compound  symmetry  method  589 nm absorption coefficient due to k-conserving transitions [per μm]  ideal PCE at 0.5 μm absorber thickness (direct transitions only) [%]
filled skutterudite CeFe4P12  Im-3  r²SCAN shifted to the HSE06 gap  27  22.3
Cs2AgIrCl6  Fm-3m  r²SCAN+rVV10 shifted to the HSE06 gap  0.00  3.0
Sr3LaBi3  P213  r²SCAN+rVV10 shifted to the HSE06 gap  37  32.0
Ba2MgIrO6  Fm-3m  r²SCAN shifted to the HSE06 gap  0.91  17.9
Rb2ZrAt6  Fm-3m  r²SCAN+rVV10 shifted to the HSE06 gap  0.079  17.5
GaMo4S8  F-43m  r²SCAN shifted to the HSE06 gap  8.7  21.4
Ag3(SeO4)F  P-43m  r²SCAN shifted to the HSE06 gap  0.00  3.1